Q: What does r2SCAN give for Ag2SnF8 (space group C2/m) (remark: without LO-TO splitting)?
A: The highest phonon wavenumber at q = 0 (without LO–TO splitting) is 583 1/cm.

Q: What does HSE06 give for LaRh2Zn3 (space group P6/mmm) (-1% uniaxial strain along [1-100]) (remark: without LO-TO splitting)?
A: The highest phonon wavenumber at q = 0 (without LO–TO splitting) is 235 1/cm.